{"formula": "Ba₄AsNI₂", "sg": "P2/m", "xc": "r2SCAN+rVV10 shifted to the HSE06 gap", "static refractive index n(0)": 2.37, "high-frequency dielectric constant": 5.61, "n(589 nm)": 2.69, "birefringence in the long-wavelength limit": 0.040, "birefringence (λ = 589 nm)": 0.082, "direct absorption onset at α = 1 μm⁻¹ [eV]": 1.77}
{"formula": "C₁₄H₁₄Cl₄O", "sg": "P1̄", "xc": "r2SCAN+rVV10 shifted to the HSE06 gap", "static refractive index n(0)": 1.71, "high-frequency dielectric constant": 2.93, "n(589 nm)": 1.73, "birefringence in the long-wavelength limit": 0.065, "birefringence (λ = 589 nm)": 0.068, "Abbe no.": 59}
{"formula": "C₂H₁₂Cl₂N₈O₁₀Sr", "sg": "P1̄", "xc": "r2SCAN+rVV10 shifted to the HSE06 gap", "static refractive index n(0)": 1.59, "high-frequency dielectric constant": 2.52, "n(589 nm)": 1.60, "birefringence in the long-wavelength limit": 0.064, "birefringence (λ = 589 nm)": 0.068, "Abbe no.": 64}
{"formula": "C12H10O12Pb3", "sg": "C2/c", "xc": "r2SCAN shifted to the HSE06 gap + SOC", "static refractive index n(0)": 1.84, "high-frequency dielectric constant": 3.40, "n(589 nm)": 1.88, "birefringence in the long-wavelength limit": 0.053, "birefringence (λ = 589 nm)": 0.056, "Abbe no.": 32}
{"formula": "Cs3RuOF5", "sg": "I4mm", "xc": "r2SCAN shifted to the HSE06 gap", "static refractive index n(0)": 1.61, "high-frequency dielectric constant": 2.58, "n(589 nm)": 1.62, "birefringence in the long-wavelength limit": 0.117, "birefringence (λ = 589 nm)": 0.131, "Abbe no.": 45}
{"formula": "Ta₄S₉Br₈", "sg": "I4mm", "xc": "r2SCAN+rVV10 shifted to the HSE06 gap", "static refractive index n(0)": 2.58, "high-frequency dielectric constant": 6.65, "n(589 nm)": 2.12, "birefringence in the long-wavelength limit": 0.260, "birefringence (λ = 589 nm)": 0.662, "direct absorption onset at α = 1 μm⁻¹ [eV]": 1.87}
{"formula": "RaCo2F6", "sg": "P-31m", "xc": "r2SCAN+U shifted to the HSE06 gap", "static refractive index n(0)": 1.50, "high-frequency dielectric constant": 2.24, "n(589 nm)": 1.51, "birefringence in the long-wavelength limit": 0.006, "birefringence (λ = 589 nm)": 0.007, "Abbe no.": 76}
{"formula": "BiInSnBr6", "sg": "P-31c", "xc": "r2SCAN shifted to the HSE06 gap + SOC", "static refractive index n(0)": 2.37, "high-frequency dielectric constant": 5.63, "n(589 nm)": 2.74, "birefringence in the long-wavelength limit": 0.009, "birefringence (λ = 589 nm)": 0.012, "direct absorption onset at α = 1 μm⁻¹ [eV]": 1.45}
{"formula": "C₇H₁₃ClN₂O", "sg": "P1̄", "xc": "r2SCAN+rVV10 shifted to the HSE06 gap", "static refractive index n(0)": 1.70, "high-frequency dielectric constant": 2.89, "n(589 nm)": 1.74, "birefringence in the long-wavelength limit": 0.326, "birefringence (λ = 589 nm)": 0.393, "Abbe no.": 22}
{"formula": "Ge₂OF₅", "sg": "C2/m", "xc": "r2SCAN shifted to the HSE06 gap", "static refractive index n(0)": 1.65, "high-frequency dielectric constant": 2.72, "n(589 nm)": 1.67, "birefringence in the long-wavelength limit": 0.036, "birefringence (λ = 589 nm)": 0.038, "Abbe no.": 47}
{"formula": "Na4Ho3TmSe8", "sg": "R-3m", "xc": "r2SCAN+rVV10 shifted to the HSE06 gap", "static refractive index n(0)": 2.37, "high-frequency dielectric constant": 5.60, "n(589 nm)": 2.52, "birefringence in the long-wavelength limit": 0.131, "birefringence (λ = 589 nm)": 0.179, "direct absorption onset at α = 1 μm⁻¹ [eV]": 3.63}
{"formula": "ReLaK₂O₆", "sg": "Fm3̄m", "xc": "r2SCAN shifted to the HSE06 gap", "static refractive index n(0)": 2.12, "high-frequency dielectric constant": 4.51, "n(589 nm)": 2.23, "Abbe no.": 13, "direct absorption onset at α = 1 μm⁻¹ [eV]": 3.61, "computed absorption edge offset above E_g [eV]": 0.70}
{"formula": "AlGa₂BiS₆", "sg": "C2/c", "xc": "r2SCAN shifted to the HSE06 gap", "static refractive index n(0)": 2.58, "high-frequency dielectric constant": 6.64, "n(589 nm)": 2.79, "birefringence in the long-wavelength limit": 0.208, "birefringence (λ = 589 nm)": 0.243, "direct absorption onset at α = 1 μm⁻¹ [eV]": 2.80}
{"formula": "LiHI", "sg": "C2/m", "xc": "r2SCAN+rVV10 shifted to the HSE06 gap", "static refractive index n(0)": 1.70, "high-frequency dielectric constant": 2.91, "n(589 nm)": 1.74, "birefringence in the long-wavelength limit": 0.038, "birefringence (λ = 589 nm)": 0.041, "Abbe no.": 30}
{"formula": "double perovskite FeCoLa₂O₆", "sg": "R3̄", "xc": "r2SCAN+U shifted to the HSE06 gap", "static refractive index n(0)": 2.36, "high-frequency dielectric constant": 5.56, "n(589 nm)": 2.48, "birefringence in the long-wavelength limit": 0.048, "birefringence (λ = 589 nm)": 0.054, "Abbe no.": 14}
{"formula": "CaEu₂B₂O₆", "sg": "C2/m", "xc": "r2SCAN shifted to the HSE06 gap", "static refractive index n(0)": 1.90, "high-frequency dielectric constant": 3.60, "n(589 nm)": 2.04, "birefringence in the long-wavelength limit": 0.125, "birefringence (λ = 589 nm)": 0.177, "direct absorption onset at α = 1 μm⁻¹ [eV]": 2.30}
{"formula": "AlCs₃As₂", "sg": "P2₁/c", "xc": "r2SCAN+rVV10 shifted to the HSE06 gap", "static refractive index n(0)": 2.39, "high-frequency dielectric constant": 5.73, "n(589 nm)": 2.84, "birefringence in the long-wavelength limit": 0.308, "birefringence (λ = 589 nm)": 0.575, "direct absorption onset at α = 1 μm⁻¹ [eV]": 1.89}
{"formula": "FeH₃C₄PO₄", "sg": "Cc", "xc": "r2SCAN+rVV10 shifted to the HSE06 gap", "static refractive index n(0)": 1.84, "high-frequency dielectric constant": 3.39, "n(589 nm)": 1.89, "birefringence in the long-wavelength limit": 0.032, "birefringence (λ = 589 nm)": 0.040, "Abbe no.": 25}
{"formula": "Li₁₅N₈H₉", "sg": "Pc", "xc": "r2SCAN shifted to the HSE06 gap", "static refractive index n(0)": 1.79, "high-frequency dielectric constant": 3.19, "n(589 nm)": 1.83, "birefringence in the long-wavelength limit": 0.030, "birefringence (λ = 589 nm)": 0.036, "Abbe no.": 27}
{"formula": "Sb₂O₉S₂", "sg": "P4₁2₁2", "xc": "r2SCAN shifted to the HSE06 gap", "static refractive index n(0)": 1.80, "high-frequency dielectric constant": 3.24, "n(589 nm)": 1.83, "birefringence in the long-wavelength limit": 0.064, "birefringence (λ = 589 nm)": 0.070, "Abbe no.": 36}
{"formula": "Li3ZrV2S6", "sg": "C2/m", "xc": "r2SCAN shifted to the HSE06 gap", "static refractive index n(0)": 2.92, "high-frequency dielectric constant": 8.54, "n(589 nm)": 2.94, "birefringence in the long-wavelength limit": 0.845, "birefringence (λ = 589 nm)": 0.724, "direct absorption onset at α = 1 μm⁻¹ [eV]": 1.14}
{"formula": "V₄Ba₂Te₃O₁₈", "sg": "C2/c", "xc": "r2SCAN shifted to the HSE06 gap", "static refractive index n(0)": 2.05, "high-frequency dielectric constant": 4.22, "n(589 nm)": 2.12, "birefringence in the long-wavelength limit": 0.102, "birefringence (λ = 589 nm)": 0.118, "Abbe no.": 22}
{"formula": "CoZnSr₃O₆", "sg": "C2/c", "xc": "r2SCAN+U shifted to the HSE06 gap", "static refractive index n(0)": 2.12, "high-frequency dielectric constant": 4.50, "n(589 nm)": 2.23, "birefringence in the long-wavelength limit": 0.114, "birefringence (λ = 589 nm)": 0.147, "Abbe no.": 12}
{"formula": "AgBaI₃", "sg": "C2/m", "xc": "r2SCAN+rVV10 shifted to the HSE06 gap", "static refractive index n(0)": 2.06, "high-frequency dielectric constant": 4.26, "n(589 nm)": 2.14, "birefringence in the long-wavelength limit": 0.048, "birefringence (λ = 589 nm)": 0.058, "Abbe no.": 19}